Computed values

According to r²SCAN, tetragonal Zr5Si3 (I4/mcm, #140) has a states at the Fermi level of 0.81 per eV per atom. According to r2SCAN shifted to the HSE06 gap with spin–orbit coupling, monoclinic BiZnO2I (P2_1/m, #11) has an onset of direct absorption at 1 per μm of 3.14 eV, a calculated onset above band gap of 0.32 eV, an onset of direct absorption at 10 per μm of 3.57 eV, a direct absorption at 589 nm of 0.00 per μm and an efficiency of an ideal solar cell 0.5 μm thick by direct absorption of 3.2 %. At the r²SCAN level, monoclinic PtSnSb (P2/m, #10) shows an electrons per atom (filled shells, Pt 5d) of 9.0, a band centre from the Fermi level (filled shells, Pt 5d) of -3.80 eV, an electrons per atom (filled shells, Sn 5s) of 1.6, a band centre from the Fermi level (filled shells, Sn 5s) of -7.02 eV, an electrons per atom (filled shells, Sn 5p) of 2.5 and a band centre from the Fermi level (filled shells, Sn 5p) of -2.91 eV. According to r²SCAN, tetragonal La5Pd2Ga (I4/mcm, #140) has an energy of formation of -0.59 eV per atom. At the r2SCAN+rVV10 level, triclinic C16H13Br4N (P-1, #2) shows a mean Bader basin volume (C) of 9.4 Å³, a mean Bader basin volume (H) of 6.9 Å³, a mean Bader basin volume (N) of 10.6 Å³ and a mean Bader basin volume (Br) of 35.5 Å³. According to r²SCAN, rhombohedral Tl2GeTe3O12 (R-3m, #166) has an energy above hull of 0.0 meV/atom, a cohesive energy of 3.89 eV/atom, a density of 7.02 g/cm³ and a formation energy with spin-orbit coupling of -1.134 eV/atom. According to r2SCAN+rVV10, MoSi2(110)/LaMg(110) has a work of separation of 2.68 J/m², a shortest distance across of 2.68 Å and a contact potential of 0.80 eV. At the PBEsol level, Ag2GeSeTe (P21/m) shows a bulk modulus of 44 GPa. At the an optimally tuned hybrid (PBE-based, with a spin-orbit correction) level, trigonal MgZn2N2 (P-3m1, #164) shows a calculated excess of the least direct gap over the band gap, by the optimally tuned hybrid of 0.00 eV. At the HSE06 level, monoclinic La2NSeF (C2/m, #12) shows a calculated least direct gap of 3.29 eV and a calculated band gap with spin-orbit coupling of 3.01 eV. According to r²SCAN, RhPtAs (F-43m) has an interband ε2 (0.5 eV) of 14, an interband ε2 (0.75 eV) of 25, an interband ε2 (1 eV) of 34, an interband ε2 (1.25 eV) of 30, an interband ε2 (1.5 eV) of 25 and an interband ε2 (2 eV) of 22. According to HSE06 with spin–orbit coupling, holes in monoclinic KH3PO3F (P2_1/c, #14) (remark: The holes are so heavy that they may hop rather than move in bands, which the calculation assumes) has a Seebeck coefficient at 300 K (doping 1e+18 per cm³) of 747 μV/K, a Seebeck coefficient at 300 K (doping 1e+19 per cm³) of 548 μV/K, a Seebeck coefficient at 300 K (doping 1e+20 per cm³) of 350 μV/K and a Seebeck coefficient at 300 K (doping 1e+21 per cm³) of 148 μV/K. According to r²SCAN, La7Sn3N2 (Cmmm) has a bulk modulus of 60 GPa. At the HSE06, as a correction to r2SCAN+rVV10 level, the (11-20) surface of CdGaSbTe (R3m) shows a surface ionisation energy by HSE06 of 5.08 eV and a surface electron affinity by HSE06 at the most stable face of 4.21 eV. At the r2SCAN+rVV10 level, amorphous Lu2O3 (remark: a learned potential made the glass; this method failed its lab check; its conductivities tend to be low) shows a Allen-Feldman thermal conductivity (100 K) of 0.406 W/(m K), a Allen-Feldman thermal conductivity (150 K) of 0.532 W/(m K), a Allen-Feldman thermal conductivity (200 K) of 0.622 W/(m K), a Allen-Feldman thermal conductivity (250 K) of 0.683 W/(m K), a Allen-Feldman thermal conductivity (400 K) of 0.776 W/(m K) and a Allen-Feldman thermal conductivity (500 K) of 0.803 W/(m K). At the r2SCAN+U level, monoclinic Ag3FeCl2F6 (C2/m, #12) shows a resistivity times mean free path along worst axis of 228 ×10⁻¹⁶ Ω m² and a spin polarisation of current of 6 %. According to r²SCAN, tetragonal Ti4NbFe5 (P4/mmm, #123) has a states at the Fermi level per eV per atom of its element (Ti 3d) of 0.24, a states at the Fermi level per eV per atom of its element (Nb 4d) of 0.66 and a states at the Fermi level per eV per atom of its element (Fe 3d) of 0.32. According to r²SCAN, cubic Nb11W5 (Pm-3m, #221) has a volume of 17.2 Å³ per atom. According to r2SCAN with spin–orbit coupling, monoclinic SrLaAgTe3 (C2/m, #12) has a valence spin splitting of 0.00 meV, a valence spin splitting coefficient α of 0.00 eV Å, a conduction spin splitting of 0.00 meV and a conduction spin splitting coefficient α of 0.00 eV Å. At the r²SCAN level, tetragonal Hf4Zr5 (I4/mmm, #139) shows a resistivity times mean free path along worst axis of 8.78 ×10⁻¹⁶ Ω m². At the LDA level, tetragonal LaTeF (P4/nmm, #129) shows a hole mass (harmonic mean over directions) of 0.369 m_e, a shear modulus (Hill average) of 41.55 GPa, a Young's modulus (Hill average) of 106.8 GPa, an elastic constant C11 of 129.7 GPa and an elastic constant C12 of 59.80 GPa. At the r2SCAN+rVV10 level, amorphous 46.6CaO–22.7B2O3–30.7SiO2 (mol%) (remark: a learned potential made the glass) shows a harmonic heat capacity (500 K) of 0.982 J/(g K) and a harmonic heat capacity (600 K) of 1.04 J/(g K). According to r²SCAN, cubic Ti2WZn (Fm-3m, #225) has a mean Bader basin volume (Ti) of 10.6 Å³, a mean Bader basin volume (W) of 24.8 Å³ and a mean Bader basin volume (Zn) of 16.3 Å³. According to BEEF-vdW, monoclinic Hg3S2Se (C2, #5) has a calculated band gap of 1.29 eV. At the r2SCAN+rVV10 level, tetragonal Ba4SbTe2 (I4_1/amd, #141) shows a net spin moment (with spin-orbit coupling) of 0.94 μB per formula unit. According to HSE06, monoclinic FeRh2Se4 (C2/m, #12) has a calculated band gap of 0.62 eV. At the PBEsol level, tetragonal MgAu2Zn (P4/mmm, #123) shows a lowest optical phonon at the zone centre (negative if imaginary) of 57.83 cm⁻¹, a resistivity from phonons at 300 K (in the basal plane) of 7.327 μΩ cm, a resistivity from phonons at 300 K (along c) of 7.371 μΩ cm, an electron-phonon coupling constant λ of 0.455 and an electrons' mean free path at 300 K of 13.47 nm. At the HSE06 level, rhombohedral LiNbF6(2-1-16) (R-3, #148) (terminated by half a plane of F over F, 2 F, LiNb, half a plane of F and F, from the bulk band edges) shows a surface electron affinity of 4.44 eV. At the r²SCAN level, tetragonal Sc2Mg8Ag (P4/mmm, #123) shows an interband ε2 (0.5 eV) of 87, an interband ε2 (0.75 eV) of 53, an interband ε2 (1 eV) of 34, an interband ε2 (1.25 eV) of 28, an interband ε2 (1.5 eV) of 21 and an interband ε2 (2 eV) of 16. At the r2SCAN+U level, monoclinic RbUBr4 (C2/c, #15) shows a nearest neighbours (U–Br) of 3.03 Å and a nearest neighbours (Rb–Br) of 3.53 Å. At the HSE06 with spin–orbit coupling level, holes in Cu2BeSiTe4 (I-42m) shows a Seebeck coefficient at 300 K (doping 1e+18 per cm³) of 341 μV/K, a Seebeck coefficient at 300 K (doping 1e+19 per cm³) of 177 μV/K, a Seebeck coefficient at 300 K (doping 1e+20 per cm³) of 87 μV/K and a Seebeck coefficient at 300 K (doping 1e+21 per cm³) of 30 μV/K. According to HSE06, tetragonal MoPdZn2 (P4/mmm, #123) has a volume of 14.4 Å³ per atom.